First-principles data

Calculations on LiSc2O3 [P-3m1] with anisotropic Eliashberg theory in PBEsol yield a Tc obtained by solving the anisotropic Eliashberg equations of 15.0 K.